Computed values

crystal  space group  functional  result
tetragonal Ca2Pd4SnSb3  P-4m2  r2SCAN  field gradient Vzz (Ca) 0.69 ×10²¹ V/m²; field gradient's asymmetry (Ca) 0.53; quadrupole coupling size (Ca) 0.685 MHz; highest NQR line (Ca) 0.143 MHz; field gradient Vzz (Sn) -14.8 ×10²¹ V/m²; field gradient's asymmetry (Sn) 0.00
double perovskite cesium sodium bismuth chloride  -  r²SCAN+rVV10  highest NQR line (Cl) 8.62 MHz
monoclinic SrAg2FeF8  P2/m  r²SCAN+U  theoretical band gap 0.4 eV
CuRhSnS4  Imma  r2SCAN  highest phonon frequency 386 cm-1; mean phonon frequency 229 cm-1; Debye temperature of the mean phonon frequency 439 K; widest phonon gap 0 cm-1; zero point energy 42.6 meV/atom; isochoric specific heat at 298 K 0.376 J/(g K)
orthorhombic Y6Mg9Co2  Pnnm  r2SCAN  states at the Fermi level 0.73 per eV per atom
HfPtCuSi2  I-4m2  AM05  theoretical band gap 0.0 eV
Li3ClI2  Imm2  WC  lowest optical phonon at the zone centre (negative if imaginary) 37.21 cm⁻¹
tetragonal La5Co2Au  I4/mcm  r2SCAN  mean Bader charge (La) 0.94 e; mean Bader charge (Co) -1.47 e; mean Bader charge (Au) -1.78 e